Calculated properties

B2 cobalt monoaluminide (Pm-3m), under biaxial strain of +3% in the (111) plane / LDA / near-Fermi-level density of states (DOS, window half-width ≈ 0.2 eV): 0.523 states/eV per atom / mean carrier speed at the Fermi energy: 2.987 10⁵ m/s / strain energy: 27.57 meV atom⁻¹ / average of the two in-plane principal stresses (tension taken as positive): 12.63 GPa
tetragonal GaFe₂Mn (P4/mmm) / HISS / near-Fermi-level density of states (DOS, window half-width ≈ 0.2 eV): 0.277 states/eV per atom / near-EF spin polarization: -6.18 % / max. atomic spin moment ms: 4.082 Bohr magnetons
In3Al2As5 (C2/m) / HSE06 / near-Fermi-level density of states (DOS, window half-width ≈ 0.2 eV): 0.383 states/eV per atom
rhombohedral Nb₂V₃ (R-3m) / r2SCAN / near-Fermi-level density of states (DOS, window half-width ≈ 0.2 eV): 1.616 states/eV per atom
tetragonal Al₅Rh₂Ta (I4/mmm), at 6 GPa / SCAN / near-Fermi-level density of states (DOS, window half-width ≈ 0.2 eV): 0.150 states/eV per atom
HfZrN2 (Pmma) / PBEsol / near-Fermi-level density of states (DOS, window half-width ≈ 0.2 eV): 0.265 states/eV per atom / VRH shear modulus G: 164.4 GPa / E_VRH: 410.5 GPa / ν_VRH: 0.248 / longitudinal wave velocity of the polycrystalline aggregate: 6.789 km s⁻¹ / polycrystalline transverse sound velocity: 3.928 km s⁻¹
tetragonal Cu₄Li₂Pt (I4/mmm), fixed PtAu₂Cu₄ cell / PBEsol / near-Fermi-level density of states (DOS, window half-width ≈ 0.2 eV): 0.323 states/eV per atom
hexagonal GaCu₃Ca₂ (10-10) surface (P6₃/mmc), slab thickness = 9.2 Å / HISS / near-Fermi-level density of states (DOS, window half-width ≈ 0.2 eV): 0.383 states/eV per atom
monoclinic PtTiSe₂Te₂ (Cm), fixed ZrPtSe₂Te₂ cell / rev-vdW-DF2 / near-Fermi-level density of states (DOS, window half-width ≈ 0.2 eV): 0.240 states/eV per atom
cubic AlAg₂Ti (Fm-3m) / HSE06 / near-Fermi-level density of states (DOS, window half-width ≈ 0.2 eV): 0.410 states/eV per atom / mean carrier speed at the Fermi energy: 5.385 10⁵ m/s / VRH shear modulus G: 32.30 GPa / E_VRH: 89.12 GPa / second-order elastic constant C11: 132.2 GPa / second-order elastic constant C12: 118.6 GPa
CaCu2SiAs (I4mm), on the lattice of CaPd2SiAs / TM / near-Fermi-level density of states (DOS, window half-width ≈ 0.2 eV): 0.228 states/eV per atom
tetragonal Au₂LuSi₂ (I4/mmm) / PBEsol+SOC / near-Fermi-level density of states (DOS, window half-width ≈ 0.2 eV): 0.227 states/eV per atom
tetragonal Fe₂LaC₂ (I4/mmm), under biaxial strain of +4.5% in the (001) plane / HSE06 / near-Fermi-level density of states (DOS, window half-width ≈ 0.2 eV): 0.284 states/eV per atom / strain energy: 63.69 meV atom⁻¹ / average of the two in-plane principal stresses (tension taken as positive): 18.22 GPa
tetragonal NiRhCaSi₂ (1 0 0) surface (I-4m2), slab thickness = 7.9 Å / LDA / near-Fermi-level density of states (DOS, window half-width ≈ 0.2 eV): 0.677 states/eV per atom
tetragonal InPu (1 1 0) surface (P4/mmm), slab thickness = 13.2 Å / PBEsol / near-Fermi-level density of states (DOS, window half-width ≈ 0.2 eV): 3.049 states/eV per atom / near-EF spin polarization: 84.66 % / max. atomic spin moment ms: 5.194 Bohr magnetons
monoclinic Sn₂Pd₂Ba (C2/m) / LDA / near-Fermi-level density of states (DOS, window half-width ≈ 0.2 eV): 0.559 states/eV per atom
monoclinic ZnAuY₂ (Pm) / vdW-DF3-opt2 / near-Fermi-level density of states (DOS, window half-width ≈ 0.2 eV): 0.811 states/eV per atom / mean carrier speed at the Fermi energy: 2.712 10⁵ m/s
orthorhombic In₂Na₄PSb (Amm2) / optB88-vdW / near-Fermi-level density of states (DOS, window half-width ≈ 0.2 eV): 0.490 states/eV per atom
NiAs-type AlP (P63/mmc), at 8 GPa / HSE06 / near-Fermi-level density of states (DOS, window half-width ≈ 0.2 eV): 0.090 states/eV per atom
hexagonal SnHgCa (10-10) surface (P6₃mc), slab thickness = 8.3 Å / r²SCAN+SOC / near-Fermi-level density of states (DOS, window half-width ≈ 0.2 eV): 0.536 states/eV per atom
Co2ZrSi2 (I4/mmm), -3% uniaxial strain along [100], other dimensions held / PBEsol / near-Fermi-level density of states (DOS, window half-width ≈ 0.2 eV): 0.464 states/eV per atom / strain energy: 12.73 meV atom⁻¹ / σ_uniaxial (tensile > 0): -10.60 GPa
Mg6Rh2Pt (P-3m1), +1% biaxial strain in the (0001) plane / PBEsol / near-Fermi-level density of states (DOS, window half-width ≈ 0.2 eV): 0.302 states/eV per atom / strain energy: 1.966 meV atom⁻¹ / average of the two in-plane principal stresses (tension taken as positive): 1.955 GPa
Ba3BiAs4 (Immm), +1.5% uniaxial strain along [001] / PBEsol (remark: doubtful) / near-Fermi-level density of states (DOS, window half-width ≈ 0.2 eV): 0.358 states/eV per atom
tetragonal HfScN₂ (P4/mmm) / r2SCAN / near-Fermi-level density of states (DOS, window half-width ≈ 0.2 eV): 0.212 states/eV per atom / mean carrier speed at the Fermi energy: 9.340 10⁵ m/s / Drude ħω_p (rms average over x, y and z): 6.880 eV / free-carrier plasma energy in the ab plane: 6.960 eV / c-axis Drude plasma frequency: 6.716 eV / ρ × λ (directional average): 10.67 10⁻¹⁶ Ω m²